Within DFT (LDA), a free-standing 2D crystal of 1T-hafnium diselenide (4-layer stack) (remark: doubtful: the gap is so narrow that the bands may be inverted) is found to have a mh* (harmonic average over directions) of 0.169 m0. Co3 Fe3 Ga2 Ni2 in P4mm, No. 99 was studied in DFT-PBE, where its average volume per atom equals 11.8 Å^3/atom. Within DFT-HSE06, TlBiCdTe3 in R3m is found to have a HSE06 bulk modulus of 31 GPa, a shear modulus calculated with the HSE06 hybrid functional of 13 GPa and a HSE06 Young's modulus of 35 GPa. Within DFT-PBE, β-potassium silanide in Pnma, No. 62 is found to have a magnetic moment of 0.00 μB/atom. Ca1 Hg1 Na1 in Pnma, No. 62 was studied in DFT-PBEsol, where its mass per unit volume equals 5.15 g/cm³ and its total DOS at the Fermi energy equals 0.64 per eV per atom. Within DFT-HSE06, Ba1 O6 Pb1 Se1 Si1 in P1, No. 1 is found to have a computed lowest direct bandgap of 4.74 eV. Within DFT-PBEsol, α-CsCl in Pm-3m (at 1.5 GPa) is found to have a lattice constant a of 3.981 Å, a mass per unit volume of 4.432 g/cm³, an average nearest-neighbour interatomic distance of 3.447 Å, a minimum first-shell coordination distance d_min of Cl of 3.447 Å, a distance from Cl to its farthest first-shell neighbor of 3.447 Å and a volume strain εV of -6.526 %. Experiment gives CsCl (CsCl type, Pm-3m) at ambient pressure a = 4.123 Å (298 K). Experiment gives CsCl (Pm-3m) at ambient pressure a density of 3.97 g/cm³ (288 to 298 K). Within DFT-PBE, Ni3 Sc12 Zn4 in R3, No. 146 is found to have a ΔEf of -0.27 eV/atom. cesium cobalt trichloride (CsCoCl3) in P63/mmc, No. 194 was studied in r2SCAN+U, where its computed lowest direct bandgap equals 3.11 eV. Ag1 Cu1 Ir1 Ru1 in P4mm, No. 99 was studied in DFT-PBE (remark: doubtful), where its average Fermi velocity equals 4.042 10⁵ m/s. Within DFT-HSE06, BeIn2O4 in I4/mmm is found to have a computed lowest direct bandgap of 2.36 eV, a mass per unit volume of 7.45 g/cm³ and an energy relative to competing phases of 482 meV/atom. Within DFT-r2SCAN, K2 O6 Os1 Sb1 in Imma, No. 74 is found to have an average volume per atom of 14.2 Å^3/atom.